Simulation summary

According to r2SCAN, the Zr-Ni-Rh-Zn compound ZrNiRhZn (F-43m, #216) has a formation energy of -0.56 eV per atom.